Calculated properties

compound & space group & functional & result \\
\hline
ZrNb$_3$Mo$_2$C$_3$ & P3m1, trigonal & PET-OMat-S (machine-learned potential) & unit cell volume (Z = 1) 126.7 Å³ \\
antifluorite dilithium telluride & - & MS2 & cell volume 269.3 Å³; number of atoms in the cell 12 \\
MgAg & Cmcm & DFT-PBEsol & unit cell volume (8 atoms) 146.2 Å³ \\
Ir3AgCu4 & Cm & PET-OMAD-S (machine-learned potential) & conventional cell volume 211.5 Å³; number of atoms in the cell 16; volume per atom 13.22 Å³ \\
AgBiOI$_2$ & P4/nmm, tetragonal & r2SCAN+rVV10 & conventional cell volume 261.0 Å³; number of formula units Z 2; volume per atom 26.10 Å³ \\
RhAu & I4$_1$/amd, tetragonal & DFT-PBEsol & conventional cell volume (Z = 4) 124.2 Å³ \\
Sr$_2$Sm$_8$S$_9$F$_{10}$ & I$\bar{4}$m2, tetragonal & DFT-r2SCAN & unit cell volume (58 atoms) 1054 Å³ \\
Sc$_3$Zr$_2$N$_4$ & R$\bar{3}$m, rhombohedral & DFT-r2SCAN & unit cell volume (hexagonal axes) 355.6 Å³; number of atoms in the cell 27; volume per atom 13.17 Å³ \\
YGa$_2$ & P6/mmm, hexagonal & PW91 & cell volume (Z = 1) 63.70 Å³ \\
Ag$_2$V$_3$PoS$_6$ & P$\bar{6}$2m, hexagonal & DFT-r2SCAN & unit cell volume (Z = 1) 221.0 Å³ \\
ordered Zr$_{0.5}$Ti$_{0.5}$O$_2$ & Pmn2$_1$, orthorhombic & rigid-ion Morse (force field) & conventional cell volume 231.5 Å³; number of atoms in the cell 12 \\
Heusler Pd$_2$MnSb & - & DFT-r2SCAN & volume of the unit cell (Z = 4) 267.0 Å³ \\